Calculations on MgSe (space group R3m) (+3% uniaxial strain parallel to [1-100]) with r2SCAN yield a softest optical mode frequency at q = 0 (negative if unstable) of 52.14 cm-1, a ⟨ε_∞⟩ of 4.245 and an orientationally averaged refractive index in the long-wavelength limit of 2.060. Measurements on unstrained MgSe (phase not stated) find a refractive index of 2.44 (at 589 nm). Measurements on unstrained MgSe (rock salt, Fm-3m) find an electronic permittivity of 5.9. Calculations on AgMnSnS4 (space group Imma) (T = 300 K) with r2SCAN yield an intragranular κ_lat along the a axis (grain size 100 nm) of 1.5 W/m-K, an intragranular κ_lat along the b axis (grain size 100 nm) of 1.8 W/m-K and a c-axis lattice thermal conductivity of a single 100 nm grain of 1.2 W/m-K. Calculations on In2PbZrO6 (space group R3) with BLYP yield a computed band gap E_g of 2.36 eV. Calculations on SmMgGa (space group P-62m) with HSE06 yield an intrinsic Seebeck coefficient at 300 K of -18 μV/K, an intrinsic Seebeck coefficient at 600 K of -29 μV/K and an intrinsic Seebeck coefficient at 900 K of -30 μV/K. Calculations on Ag2SiSSe2 (space group Cmc21) with PET-OMAD-S (machine-learned potential) yield a heat of formation of -0.28 eV per atom. Calculations on quaternary Heusler MnCoNiSn (space group F-43m) (under biaxial strain of +0.5% in the (001) plane) with HSE06 yield a softest optical mode frequency at q = 0 (negative if unstable) of 185.5 cm-1. Calculations on YThH4 (space group I41/amd) with PBEsol yield a modulus of elasticity in shear of 37 GPa and a Young's modulus of 98 GPa. With r2SCAN+rVV10 with HSE06 band edges, we obtain for a ZnGeN2(100)/hexagonal GaN(10-10) stack a barrier height for holes going from ZnGeN2 to GaN of -0.0840 eV and a barrier height for electrons going from GaN to ZnGeN2 of -0.0191 eV. Measurements on the interface of GaN with ZnGeN2 find a valence band offset of 1.55 eV (ZnGeN2's edge is the higher, film, average of Zn 3d and Ge 3d results, XPS). With r2SCAN+rVV10, we obtain for a Ba2Sr3Sb4(100) slab (space group P21/c) (outermost layer Sb, subsurface Ba) an E_surf of 0.67 J/m^2. With r2SCAN + spin-orbit coupling, we obtain for electrons in the conduction band of Na2HPO3 (space group P21/c) a Seebeck coefficient at 300 K and a carrier concentration of 1e+18 cm⁻³ of -603 μV/K, a Seebeck coefficient at 300 K and a carrier concentration of 1e+19 cm⁻³ of -405 μV/K, a Seebeck coefficient at 300 K and a carrier concentration of 1e+20 cm⁻³ of -212 μV/K and a Seebeck coefficient at 300 K and a carrier concentration of 1e+21 cm⁻³ of -55 μV/K. Calculations on Sc2Pt3Sn (space group P-3m1) with r2SCAN yield an unscreened Drude plasma energy of 3.86 eV, a lowest plasmon frequency of 12.78 eV, a −ε_1/ε_2 at 633 nm of 0.54, a percentage of solar radiation absorbed by an opaque slab of 37 %, a daylight transmittance of a 10 nm film of 44 % and a width of the hyperbolic frequency range of 0.00 eV. With HSE06, we obtain for YGa3Cu4O8 (space group C2/m) a computed band gap E_g of 2.29 eV.